Compound & Symmetry & Method & Result \\
\hline
AgAu2Cd4 & R-3m & r²SCAN & mean atoms-in-molecules (AIM) basin volume for Ag 18.1 Å^3; mean atoms-in-molecules (AIM) basin volume for Au 23.8 Å^3; mean atoms-in-molecules (AIM) basin volume for Cd 19.3 Å^3 \\
Ca2NiIr3As4 & P-4m2 & r²SCAN & mean atoms-in-molecules (AIM) basin volume for Ca 13.2 Å^3; mean atoms-in-molecules (AIM) basin volume for Ni 14.2 Å^3; mean atoms-in-molecules (AIM) basin volume for Ir 22.1 Å^3; mean atoms-in-molecules (AIM) basin volume for As 17.9 Å^3 \\
La2V2N5 & C2/m & r²SCAN & mean atoms-in-molecules (AIM) basin volume for La 18.7 Å^3; mean atoms-in-molecules (AIM) basin volume for V 7.8 Å^3; mean atoms-in-molecules (AIM) basin volume for N 13.6 Å^3 \\
Mg16AgZn12 & Cm & r²SCAN & mean atoms-in-molecules (AIM) basin volume for Mg 7.6 Å^3; mean atoms-in-molecules (AIM) basin volume for Ag 33.7 Å^3; mean atoms-in-molecules (AIM) basin volume for Zn 30.5 Å^3 \\
La8Au2Al & Imm2 & r²SCAN & mean atoms-in-molecules (AIM) basin volume for La 29.8 Å^3; mean atoms-in-molecules (AIM) basin volume for Au 36.1 Å^3; mean atoms-in-molecules (AIM) basin volume for Al 36.9 Å^3 \\
Mn2FeO4 & I41/amd & r2SCAN+U & mean atoms-in-molecules (AIM) basin volume for Mn 8.0 Å^3; mean atoms-in-molecules (AIM) basin volume for Fe 11.4 Å^3; mean atoms-in-molecules (AIM) basin volume for O 12.5 Å^3 \\
Ca4Sb2Te & I-42d & r2SCAN+rVV10 & mean atoms-in-molecules (AIM) basin volume for Ca 15.3 Å^3; mean atoms-in-molecules (AIM) basin volume for Sb 50.4 Å^3; mean atoms-in-molecules (AIM) basin volume for Te 48.0 Å^3 \\
K4InI5 & R-3m & r2SCAN+rVV10 & mean atoms-in-molecules (AIM) basin volume for K 22.9 Å^3; mean atoms-in-molecules (AIM) basin volume for In 33.2 Å^3; mean atoms-in-molecules (AIM) basin volume for I 60.5 Å^3 \\
ScAm(BO3)2 & R-3 & r²SCAN & mean atoms-in-molecules (AIM) basin volume for Sc 8.3 Å^3; mean atoms-in-molecules (AIM) basin volume for Am 17.9 Å^3; mean atoms-in-molecules (AIM) basin volume for B 1.6 Å^3; mean atoms-in-molecules (AIM) basin volume for O 14.2 Å^3 \\
Ca3Ag2Ga9 & Immm & r²SCAN & mean atoms-in-molecules (AIM) basin volume for Ca 13.8 Å^3; mean atoms-in-molecules (AIM) basin volume for Ag 21.1 Å^3; mean atoms-in-molecules (AIM) basin volume for Ga 20.6 Å^3 \\
Ce2Zn6Ge3 & P-62m & r²SCAN & mean atoms-in-molecules (AIM) basin volume for Ce 21.7 Å^3; mean atoms-in-molecules (AIM) basin volume for Zn 16.0 Å^3; mean atoms-in-molecules (AIM) basin volume for Ge 22.4 Å^3 \\
Sc4Cu3Au2 & C2/m & r²SCAN & mean atoms-in-molecules (AIM) basin volume for Sc 11.4 Å^3; mean atoms-in-molecules (AIM) basin volume for Cu 18.7 Å^3; mean atoms-in-molecules (AIM) basin volume for Au 27.9 Å^3 \\
Zr23S32 & P1 & r²SCAN & mean atoms-in-molecules (AIM) basin volume for Zr 13.5 Å^3; mean atoms-in-molecules (AIM) basin volume for S 25.2 Å^3 \\
Fe2RhPd2 & C2/m & r²SCAN & mean atoms-in-molecules (AIM) basin volume for Fe 10.7 Å^3; mean atoms-in-molecules (AIM) basin volume for Rh 16.2 Å^3; mean atoms-in-molecules (AIM) basin volume for Pd 15.8 Å^3 \\
La2Ir4ZnSi3 & P-4m2 & r²SCAN & mean atoms-in-molecules (AIM) basin volume for La 19.4 Å^3; mean atoms-in-molecules (AIM) basin volume for Ir 22.8 Å^3; mean atoms-in-molecules (AIM) basin volume for Zn 12.1 Å^3; mean atoms-in-molecules (AIM) basin volume for Si 11.9 Å^3 \\
ScWFe4 & F-43m & r²SCAN & mean atoms-in-molecules (AIM) basin volume for Sc 9.8 Å^3; mean atoms-in-molecules (AIM) basin volume for W 19.4 Å^3; mean atoms-in-molecules (AIM) basin volume for Fe 13.0 Å^3 \\